DFT results

1. LiSbP2Se6 (space group P21/c, monoclinic): at 0 K, the Pockels tensor largest linear electro-optic coefficient at constant strain 0.00 pm/V, largest clamped electro-optic figure of merit n³r/ε with ε along the field 0.00 pm/V, n³r^S in the optimum orientation 0.0 pm/V
2. VNbC2 (space group P-6m2, hexagonal): PBEsol DOS within ~0.2 eV of E_F 0.579 states/eV per atom, mean Fermi velocity ⟨v_F⟩ 4.463 10⁵ m/s, direction-averaged ω_p 5.412 eV, in-plane Drude plasma frequency 4.680 eV, ħω_p,c 6.636 eV, direction-averaged ρλ 8.225 10⁻¹⁶ Ω m²